Task: estimate the DFT (r2SCAN) result for BaSbO(BO₃) (space group #62).
Answer: energy above the ground-state hull 0.0 meV/atom, E_coh 5.62 eV atom⁻¹, mass density 5.13 g/cm^3 and energy of formation including the spin-orbit interaction -2.451 eV atom⁻¹

Task: estimate the DFT (r2SCAN) result for Cs3Ag2F9 (space group P-3m1).
Answer: energy above the ground-state hull 25 meV/atom, E_coh 3.17 eV atom⁻¹ and mass density 4.86 g/cm^3

Q: What does r2SCAN+rVV10 give for Li3YBr4Cl2 (space group C2)?
A: The energy above the ground-state hull is 10 meV/atom, the E_coh is 3.82 eV atom⁻¹ and the mass density is 3.44 g/cm^3.

Task: estimate the DFT (r2SCAN) result for NaSb(PO₄)₂ (space group #12).
Answer: energy above the ground-state hull 9 meV/atom, E_coh 4.89 eV atom⁻¹, mass density 3.61 g/cm^3 and energy of formation including the spin-orbit interaction -2.122 eV atom⁻¹

Task: estimate the r2SCAN+rVV10 result for Rb2Tl2S3 (space group C2/m).
Answer: energy above the ground-state hull 92 meV/atom, E_coh 2.99 eV atom⁻¹, mass density 4.69 g/cm^3 and energy of formation including the spin-orbit interaction -0.741 eV atom⁻¹

Q: What does r2SCAN+rVV10 give for K₃Y₃ZrTe₈ (space group #166)?
A: The energy above the ground-state hull is 27 meV/atom, the E_coh is 4.30 eV atom⁻¹, the mass density is 4.57 g/cm^3 and the energy of formation including the spin-orbit interaction is -1.509 eV atom⁻¹.

Q: What does r2SCAN+rVV10 give for BaCa₂CdCl₈ (space group #10)?
A: The energy above the ground-state hull is 67 meV/atom, the E_coh is 3.99 eV atom⁻¹ and the mass density is 2.96 g/cm^3.

Q: What does DFT (r2SCAN) give for CeTa₄O₁₂ (space group #139)?
A: The energy above the ground-state hull is 49 meV/atom, the E_coh is 7.26 eV atom⁻¹, the mass density is 7.53 g/cm^3 and the energy of formation including the spin-orbit interaction is -3.149 eV atom⁻¹.

Q: What does DFT (r2SCAN) give for Cu₂VO₄(OH) (space group #19)?
A: The energy above the ground-state hull is 0.0 meV/atom, the E_coh is 4.72 eV atom⁻¹ and the mass density is 4.45 g/cm^3.

Q: What does r2SCAN+rVV10 give for Ba4NpSe6 (space group R-3c)?
A: The energy above the ground-state hull is 0.0 meV/atom, the E_coh is 4.94 eV atom⁻¹, the mass density is 5.79 g/cm^3 and the energy of formation including the spin-orbit interaction is -2.208 eV atom⁻¹.

Q: What does r2SCAN+U give for Sr₃CrSbO₇ (space group #107)?
A: The energy above the ground-state hull is 22 meV/atom, the mass density is 5.65 g/cm^3 and the energy of formation including the spin-orbit interaction is -2.665 eV atom⁻¹.

Task: estimate the r2SCAN+U result for Cs₂VF₆ (space group #71).
Answer: energy above the ground-state hull 0.0 meV/atom and mass density 3.94 g/cm^3